DFT results

- Tl3Pb2NpS6 [C2/m, #12]: r2SCAN+rVV10 shifted to the HSE06 gap 589 nm refractive index along an indicatrix axis inclined at 55° to b 2.90, 589 nm refractive index along an indicatrix axis inclined at 35° to b 3.16, index of refraction at 26° to the a-axis for a wavelength of 589 nm 3.33